First-principles data

* AsTeZr (Immm, No. 71): DFT-r2SCAN (remark: metallic, and in good metals electrons carry most of the heat) bulk-to-shear modulus ratio 1.53, longitudinal speed of sound 4.38 km/s, transverse wave speed cT 2.59 km/s, average acoustic velocity 2.87 km/s, Debye characteristic temperature 296 K, minimal lattice thermal conductivity (k_min) 0.64 W/m-K
* P2S6Te (R3, No. 146): r²SCAN+rVV10 bulk-to-shear modulus ratio 1.98, longitudinal speed of sound 3.49 km/s, transverse wave speed cT 1.91 km/s, average acoustic velocity 2.13 km/s, Debye characteristic temperature 221 K, minimal lattice thermal conductivity (k_min) 0.49 W/m-K
* BaBi2Pd (Cmcm, No. 63): r²SCAN+rVV10 (remark: metallic, and in good metals electrons carry most of the heat) bulk-to-shear modulus ratio 2.72, longitudinal speed of sound 3.03 km/s, transverse wave speed cT 1.50 km/s, average acoustic velocity 1.69 km/s, Debye characteristic temperature 161 K, minimal lattice thermal conductivity (k_min) 0.34 W/m-K
* Ca2Fe3O24P6Sb (R3, No. 146): r²SCAN+U bulk-to-shear modulus ratio 1.93, longitudinal speed of sound 7.38 km/s, transverse wave speed cT 4.09 km/s, average acoustic velocity 4.56 km/s, Debye characteristic temperature 578 K, minimal lattice thermal conductivity (k_min) 1.6 W/m-K
* Al12Co4Y3 (P63/mmc, No. 194): DFT-r2SCAN (remark: metallic, and in good metals electrons carry most of the heat) bulk-to-shear modulus ratio 1.24, longitudinal speed of sound 7.37 km/s, transverse wave speed cT 4.59 km/s, average acoustic velocity 5.06 km/s, Debye characteristic temperature 603 K, minimal lattice thermal conductivity (k_min) 1.5 W/m-K
* Si3Y2 (Cmcm, No. 63): DFT-r2SCAN (remark: metallic, and in good metals electrons carry most of the heat) bulk-to-shear modulus ratio 1.77, longitudinal speed of sound 6.16 km/s, transverse wave speed cT 3.50 km/s, average acoustic velocity 3.89 km/s, Debye characteristic temperature 427 K, minimal lattice thermal conductivity (k_min) 0.99 W/m-K
* CuMnRhSn (F-43m, No. 216): DFT-r2SCAN (remark: metallic, and in good metals electrons carry most of the heat) bulk-to-shear modulus ratio 4.53, longitudinal speed of sound 4.52 km/s, transverse wave speed cT 1.87 km/s, average acoustic velocity 2.11 km/s, Debye characteristic temperature 254 K, minimal lattice thermal conductivity (k_min) 0.75 W/m-K
* Sr3Mg7Zn2 (R-3m): DFT-r2SCAN (remark: metallic, and in good metals electrons carry most of the heat) bulk-to-shear modulus ratio 1.64, longitudinal speed of sound 4.49 km/s, transverse wave speed cT 2.60 km/s, average acoustic velocity 2.89 km/s, Debye characteristic temperature 284 K, minimal lattice thermal conductivity (k_min) 0.59 W/m-K